Simulation summary

We ran r2SCAN on Zn2La3Si2 [No. 12] and found that its n(La 5d) per atom summed over filled states is 2.4, its occupied La 5d band centre relative to EF is -1.85 eV, its n(La 4f) per atom summed over filled states is 0.2, its occupied La 4f band centre relative to EF is -1.32 eV, its n(Zn 3d) per atom summed over filled states is 9.9 and its occupied Zn 3d band centre relative to EF is -7.28 eV.
We ran r2SCAN on Ti3Zn7 [C2/m] and found that its n(Ti 3d) per atom summed over filled states is 3.4, its occupied Ti 3d band centre relative to EF is -1.48 eV, its n(Zn 3d) per atom summed over filled states is 9.9 and its occupied Zn 3d band centre relative to EF is -7.51 eV.
When MgRh6P4 [P-6m2] is calculated with r2SCAN, the n(Rh 4d) per atom summed over filled states is 8.2, the occupied Rh 4d band centre relative to EF is -3.38 eV, the n(P 3p) per atom summed over filled states is 3.5 and the occupied P 3p band centre relative to EF is -5.54 eV.
When Na2K4SbAs [No. 187] is calculated with r²SCAN+rVV10, the n(As 4s) per atom summed over filled states is 1.8, the centroid of the occupied As 4s PDOS (E_VBM = 0) is -8.68 eV, the n(As 4p) per atom summed over filled states is 4.7 and the centroid of the occupied As 4p PDOS (E_VBM = 0) is -0.56 eV.
When Mg4ScY [No. 71] is calculated with r2SCAN, the n(Y 4d) per atom summed over filled states is 2.7, the occupied Y 4d band centre relative to EF is -1.16 eV, the n(Sc 3d) per atom summed over filled states is 2.0 and the occupied Sc 3d band centre relative to EF is -0.89 eV.
We ran r2SCAN on AlScTeO6 [No. 163] and found that its n(Sc 3d) per atom summed over filled states is 1.0, its centroid of the occupied Sc 3d PDOS (E_VBM = 0) is -2.81 eV, its n(Al 3p) per atom summed over filled states is 0.6, its centroid of the occupied Al 3p PDOS (E_VBM = 0) is -3.67 eV, its n(Te 5s) per atom summed over filled states is 0.7 and its centroid of the occupied Te 5s PDOS (E_VBM = 0) is -9.11 eV.
We ran r2SCAN on Cu3PS4 [No. 121] and found that its n(Cu 3d) per atom summed over filled states is 9.7, its centroid of the occupied Cu 3d PDOS (E_VBM = 0) is -2.12 eV, its n(P 3p) per atom summed over filled states is 2.8, its n(S 3p) per atom summed over filled states is 4.7 and its centroid of the occupied S 3p PDOS (E_VBM = 0) is -4.54 eV.
When PtRh6 [No. 12] is calculated with r2SCAN, the n(Rh 4d) per atom summed over filled states is 8.1, the occupied Rh 4d band centre relative to EF is -3.09 eV, the n(Pt 5d) per atom summed over filled states is 8.8 and the occupied Pt 5d band centre relative to EF is -4.02 eV.
When La2MgPd4Si3 [P-4m2] is calculated with r2SCAN, the n(Si 3p) per atom summed over filled states is 3.0 and the occupied Si 3p band centre relative to EF is -3.00 eV.
When Ni5LaP2 [No. 71] is calculated with r2SCAN, the n(La 5d) per atom summed over filled states is 2.4, the occupied La 5d band centre relative to EF is -3.10 eV, the n(La 4f) per atom summed over filled states is 0.2, the occupied La 4f band centre relative to EF is -2.18 eV, the n(Ni 3d) per atom summed over filled states is 8.8 and the occupied Ni 3d band centre relative to EF is -2.16 eV.
When RhBiCaO6 [No. 163] is calculated with r2SCAN, the n(O 2p) per atom summed over filled states is 4.9 and the occupied O 2p band centre relative to EF is -2.90 eV.
We ran r²SCAN+rVV10 on C12H16CaN12O16Rb2 [No. 12] and found that its n(Rb 4p) per atom summed over filled states is 6.0, its centroid of the occupied Rb 4p PDOS (E_VBM = 0) is -7.80 eV, its n(C 2p) per atom summed over filled states is 1.8, its centroid of the occupied C 2p PDOS (E_VBM = 0) is -6.29 eV, its n(O 2p) per atom summed over filled states is 4.8 and its centroid of the occupied O 2p PDOS (E_VBM = 0) is -2.70 eV.
When Au2KCs3Sb2 [No. 6] is calculated with r²SCAN+rVV10, the n(Sb 5s) per atom summed over filled states is 1.7, the centroid of the occupied Sb 5s PDOS (E_VBM = 0) is -8.46 eV, the n(Sb 5p) per atom summed over filled states is 4.4 and the centroid of the occupied Sb 5p PDOS (E_VBM = 0) is -1.41 eV.
We ran r²SCAN+rVV10 on C16H20N2O8 [P-1] and found that its n(N 2p) per atom summed over filled states is 3.3 and its centroid of the occupied N 2p PDOS (E_VBM = 0) is -4.64 eV.
We ran r2SCAN on Ir4RhSc5 [No. 123] and found that its n(Sc 3d) per atom summed over filled states is 1.9, its occupied Sc 3d band centre relative to EF is -3.07 eV, its n(Rh 4d) per atom summed over filled states is 8.4, its occupied Rh 4d band centre relative to EF is -2.99 eV, its n(Ir 5d) per atom summed over filled states is 8.1 and its occupied Ir 5d band centre relative to EF is -3.24 eV.
When ZnMg4Ca [No. 51] is calculated with r2SCAN, the n(Zn 3d) per atom summed over filled states is 10 and the occupied Zn 3d band centre relative to EF is -7.52 eV.